Calculated properties

IrScSi₃ [I4mm] was studied in r²SCAN, where its CIELAB lightness L* equals 82, its redness (a*) equals -1, its CIE b* equals -1 and its chroma (C*_ab) equals 1.

Within r2SCAN + SOC, ZnAu₂Mn [P4/mmm] is found to have a MCA constant of 10.3 MJ/m³ and an E_MCA of 4.1 meV per magnetic atom.

the Ag/InGaAs₂(001) interface was studied in r²SCAN, where its interfacial energy γ equals 0.79 J m-2.

Within SG4, SnHgSTe [I4̄m2] is found to have a heat of formation of -0.18 eV per atom.

Within r2SCAN+rVV10, Sc3I7Cl [Cm] is found to have a total magnetic moment per atom of 0.09 μ_B/atom.

Within r²SCAN, PdP₃O₉ [P1̄] (at 300 K) is found to have a phonon frequency below which 50% of the heat is carried for a grain size of 100 nm of 71 1/cm and a phonon frequency below which 90% of the heat is carried for a grain size of 100 nm of 260 1/cm.

SnGa₂Pd₅ [I4/mcm] was studied in r²SCAN, where its DOS(E_F) equals 0.34 per eV per atom.

Within r2SCAN, from the optical spectrum, Ba₂NaO [Cmme] is found to have a Drude plasma frequency of 2.39 eV.

FePd6Bi [Fm-3m] was studied in r²SCAN, where its total magnetic moment per atom equals 0.00 μ_B/atom.

Zn₃Rb₂S₄ [Ibam] was studied in r²SCAN, where its Frohlich constant for electrons equals 1.55, its E_b (electron polaron) equals 43 meV, its polaron mass for electrons equals 0.36 m0 and its mean longitudinal optical phonon energy equals 27 meV.

Within HISS, a neutral Hf vacancy in Sc3Hf3MnBi2 [P-62m] (27-atom cell) is found to have an average DOS within approximately ±0.4 eV of the Fermi level of 0.407 states/eV per atom, a spin polarisation near the Fermi level of 34.93 %, a total spin moment m_s of the cell of 4.078 Bohr magnetons and a largest single-site spin moment (m_max) of 3.700 Bohr magnetons.

Within r²SCAN, AlCuRhMg₃Y₃ [P6̄] is found to have a mean Bader charge on yttrium atoms of 1.48 e, a mean Bader charge on magnesium atoms of 1.29 e, a mean Bader charge on rhodium atoms of -3.04 e, a mean Bader charge on copper atoms of -2.92 e and a mean Bader charge on aluminum atoms of -2.35 e.

MnRb₂Po₂S₆ [P6₃/mcm] was studied in r2SCAN+rVV10, where its on-site magnetic moment m_Mn equals 4.40 Bohr magnetons.

AlMn₂MoTi₂C₄ [P6̄m2] was studied in r²SCAN, where its total magnetic moment per atom equals 0.00 μ_B/atom.

HfNbB3 [Cmcm] was studied in r²SCAN, where its DOS(E_F) (with SOC) equals 0.14 per eV per atom and its cohesive energy including spin-orbit coupling equals 7.16 eV per atom.

calcium magnesium silicide [Pnma] was studied in r2SCAN+rVV10, where its total magnetic moment per atom equals 0.00 μ_B/atom.

La2IrPd [P4/mmm] was studied in PBEsol, where its θ_D from elastic constants equals 162.5 K.

SnCu₂SeS₂ [Cmc2₁] was studied in r2SCANh, where its heat of formation equals -0.42 eV per atom.

Within r2SCAN+rVV10, NpSb [P4/mmm] is found to have a reflectance at 450 nm of 48 %, a reflectance at 550 nm of 47 %, a reflectance at 633 nm of 47 % and a reflectance at 650 nm of 47 %.

Within r2SCAN+rVV10 with HSE06 band edges, the tetragonal AlGaAs₂(112) [zincblende (110)]/cubic MgAl₂O₄(110) heterojunction is found to have a VBO (film − the substrate) of 3.90 eV and a CBO (film − the substrate) of -1.62 eV.

NaCl-type ThGe(100) deposited on hexagonal Ho(0001) was studied in r2SCAN+rVV10, where its W_sep equals 2.38 J m-2, its minimum interfacial distance equals 2.98 Å and its Φ(film) − Φ(substrate) equals 0.513 eV.

Within r²SCAN, Ga₂Au₃Mg₃ [C2/m] is found to have an avg. Bader vol. (Mg) of 5.8 Å^3, an avg. Bader vol. (Au) of 28.9 Å^3 and an avg. Bader vol. (Ga) of 18.4 Å^3.

CrCoTlO₆ [P312] was studied in SevenNet-0 (machine-learned potential), where its volume per atom equals 11.4 Å3/atom.

Mg10Ag3Au3 [P-62m] was studied in r²SCAN, where its worst-axis resistivity scaling figure of merit ρ_0 × λ equals 18.7 ×10⁻¹⁶ Ω m².